Simulation summary

intermetallic TiPd5Cu4 (P4/mmm) by DFT-r2SCAN (remark: elastically unstable) → elastic stiffness constant C11 175 GPa, elastic stiffness constant C12 185 GPa, elastic stiffness constant C13 149 GPa, elastic stiffness constant C33 238 GPa, elastic stiffness constant C44 87.3 GPa, elastic stiffness constant C66 106 GPa
Zr2N2O (I4/mmm) by DFT-r2SCAN → cell parameter a 4.014 Å, c 11.06 Å, D_calc 4.219 g/cm³, avg. NN distance rNN 2.043 Å
iridium zinc boride Ir2ZnB2 (I4/mmm) by r2SCAN+SOC (remark: The undoped crystal's own electrons and holes change the coefficient by 10 μV/K or more up to 10²¹ per cm³ at 300 K, up to 10²¹ at 600 K and up to 10²¹ at 900 K, and the second set's often at heavier doping and lower temperature too. Those values hang on the overlap, and on giving electrons and holes the same relaxation time. r2SCAN can close a real gap. HSE06 gives these bands no gap) → σ/τ (undoped, 300 K) 120 ×10¹⁸ per Ω m s, σ/τ (undoped, 600 K) 130 ×10¹⁸ per Ω m s, σ/τ (undoped, 900 K) 150 ×10¹⁸ per Ω m s
SnP3O9 (P312) by DFT-r2SCAN → n (E ⊥ c) 1.533, nc 1.592
C14H19NO (Pc) by r2SCAN+rVV10 → ΔHf -0.12 eV per atom
Ba2Ca2BiSbS (I4mm) by r2SCAN+SOC (remark: The undoped crystal's own electrons and holes change the coefficient by 10 μV/K or more up to 10¹⁸ per cm³ at 600 K and up to 10¹⁹ at 900 K, and the second set's often at heavier doping and lower temperature too. Those values hang on the gap, and on giving electrons and holes the same relaxation time. r2SCAN usually makes a gap too narrow. HSE06 gives these bands a gap of 0.56 eV) → intrinsic thermopower at 300 K with a scattering rate proportional to the density of states -285 μV/K, intrinsic thermopower at 600 K with a scattering rate proportional to the density of states -191 μV/K, intrinsic thermopower at 900 K with a scattering rate proportional to the density of states -143 μV/K
Sr3Cu2FeO9 (P-3m1) by DFT-r2SCAN → DOS at the Fermi level 0.44 per eV per atom
ReO3-type iron trifluoride (Pm-3m) by r2SCAN+U → largest on-site spin moment (sphere-integrated) 4.08 μ_B; vs expt.: FeF3 (pyrochlore, Fd-3m): ordered moment 3.32 μB (for Fe, neutron diffraction)
HgCdTe2 (I-42d) by r2SCAN+rVV10 and r2SCAN → mean optical dielectric constant 10.53
SrYAgTe2S (Cmcm), n-type conduction by HSE06+SOC → S (300 K, doping 1e+18 cm⁻³) -411 μV/K, S (300 K, doping 1e+19 cm⁻³) -220 μV/K, S (300 K, doping 1e+20 cm⁻³) -75 μV/K, S (300 K, doping 1e+21 cm⁻³) -25 μV/K
BiAl2BO6 (C2/c) by r2SCAN shifted to the HSE06 gap+SOC → direct absorption onset at α = 1 μm⁻¹ 4.35 eV, calculated excess of the optical onset over the energy gap 0.20 eV, direct absorption onset at α = 10 μm⁻¹ 4.58 eV, direct contribution to the absorption coefficient at 589 nm 0.00 per μm, limiting efficiency of a 0.5-micrometre-thick solar cell based on the direct absorption spectrum 0.0 %
HfNb3 (Immm) by DFT-r2SCAN → ρλ along the worst axis 7.44 ×10⁻¹⁶ Ω m²
C6H18SSi2 (C2/c), at 2 GPa by HSE06+D3 → average electron effective mass 0.54 mₑ
KCrP2Se4S3 (C2) by r2SCAN+rVV10 → electron effective mass mn* (density of states) 5.4 mₑ, Nc at 300 K 3.2e+20 cm⁻³, energy separation to the next conduction band of the same spin 0.05 eV, valence-band hole effective mass 4.5 mₑ, mdh* 3.9 mₑ, Nv at 300 K 2e+20 cm⁻³
aluminum vanadium oxide Al2V3O6 (Fddd) by r2SCAN+U → magnetic moment per atom 0.00 Bohr magnetons per atom
zinc thiogallate (P-42m), Si-on-Ga substitution (SiGa) by r2SCAN with HSE06 band edges (remark: further charges may be stable) → number of unpaired spins in charge state +1 0.00, number of unpaired spins in charge state 0 1
thorium osmium boride ThOs2B2 (Fddd) by DFT-r2SCAN → real part of the dielectric constant at a wavelength of 633 nm 9.4, ε″(633 nm) 25
palladium gallium arsenide Pd3GaAs (Pmc21) by DFT-r2SCAN → mean atoms-in-molecules (AIM) basin volume for Pd 17.6 Å3, mean atoms-in-molecules (AIM) basin volume for Ga 13.3 Å3, mean atoms-in-molecules (AIM) basin volume for As 19.8 Å3
SrSiN2 (C2/c) by DFT-r2SCAN → hull distance 41 meV atom⁻¹, atomization energy per atom 5.36 eV per atom, D_calc 4.63 g/cm³
SrAl2As2 (R-3m), at 300 K by r2SCAN+rVV10 → lattice thermal conductivity 12 W/(m·K), lattice thermal conductivity without isotope scattering 12 W/(m·K), phonon thermal conductivity for a grain size of 100 nm 7.9 W/(m·K), lattice thermal diffusivity 8.0 mm²/s, volumetric heat capacity at constant volume 1.55 MJ/(m³ K), heat-capacity-weighted anharmonic linewidth (% of frequency) 0.76
HfWMn4 (F-43m), +1.5% uniaxial strain along [111] by PET-OMAD-S (machine-learned potential) → strain energy per atom 1.473 meV atom⁻¹, uniaxial normal stress (compression negative) 2.392 GPa
intermetallic CaRhPtGa2 (I-4m2) by DFT-r2SCAN → electric field gradient (EFG) Vzz at gallium nuclei -0.33 ×10²¹ V/m², magnitude of CQ(Ga) 1.36 MHz, position of the highest-frequency peak in the gallium NQR spectrum 0.681 MHz
yttrium niobate (P2/c) by DFT-HSE06 (remark: doubtful: it includes the strain energy of another functional's geometry) → relative energy vs. the I41/a polymorph -1.70 meV atom⁻¹
Hf4CN (Imma) by DFT-r2SCAN → shear modulus μ 47.7 GPa, Young's modulus E 130 GPa, Poisson ratio (ν) 0.37, D_calc 12.9 g/cm³, B 163 GPa, universal anisotropy 11